Simulation summary

We ran r2SCAN on ordered Ag$_3$In$_{0.5}$Ga$_{0.5}$ [R-3, No. 148] and found that its E$_{hull}$ is 55 meV per atom, its cohesive energy per atom is 2.79 eV/atom, its total density of states (TDOS) at E$_F$ is 0.25 per eV per atom, its unrenormalised electronic heat capacity coefficient is 2.36 mJ/(mol K²) and its ρ$_{calc}$ is 9.40 g/cc.

When Sc$_2$Zn$_2$Ge$_3$ [C2/m, No. 12] is calculated with r2SCAN, the E$_{hull}$ is 29 meV per atom, the cohesive energy per atom is 3.74 eV/atom, the total density of states (TDOS) at E$_F$ is 0.30 per eV per atom, the unrenormalised electronic heat capacity coefficient is 4.97 mJ/(mol K²) and the ρ$_{calc}$ is 5.64 g/cc.

When TlVF2 [R-3m] is calculated with r2SCAN+U+rVV10, the E$_{hull}$ is 195 meV per atom, the total density of states (TDOS) at E$_F$ is 0.20 per eV per atom, the unrenormalised electronic heat capacity coefficient is 1.88 mJ/(mol K²), the ρ$_{calc}$ is 6.54 g/cc and the heat of formation with spin-orbit effects included is -2.047 eV/atom.

When Hf2ZrPt2 [P4/mbm] is calculated with r2SCAN, the E$_{hull}$ is 62 meV per atom, the cohesive energy per atom is 6.89 eV/atom, the total density of states (TDOS) at E$_F$ is 0.88 per eV per atom, the unrenormalised electronic heat capacity coefficient is 10.40 mJ/(mol K²), the ρ$_{calc}$ is 14.25 g/cc and the heat of formation with spin-orbit effects included is -0.934 eV/atom.